First-principles data

Within r2SCAN+rVV10, C₆H₁₁NO₂ in P1̄ is found to have an electron effective mass along a direction 18° from [100] of 1.3 m0, an effective electron mass at 15° to the [111̄] direction of 4.9 m0 and an effective electron mass at 21° to the [111] direction of 8.6 m0.

Within r2SCAN+rVV10, TlGa₃Cl₈ in C2/m is found to have an effective electron mass at 8° to the [101] direction of 1.2 m0, an electron effective mass me* along the b direction of 1.4 m0 and an effective electron mass at 7° to the [101̄] direction of 1.5 m0.